crystal & space group & theory & result \\
\hline
AlAgSi$_{2}$O$_{6}$ & C2/c & DFT (PBE) & cell volume (Z = 4) 433.2 Å³ \\
TiSc$_{2}$O$_{5}$ & Pnma & r2SCAN meta-GGA & conventional cell volume (32 atoms) 356.2 Å³ \\
UZr2C3 & Immm & r2SCAN meta-GGA & cell volume (Z = 2) 166.0 Å³; volume per atom 13.83 Å³ \\
Ni2AgAl3 & P2/m & DFT (PBEsol) & conventional cell volume 78.41 Å³; number of formula units Z 1; volume per atom 13.07 Å³ \\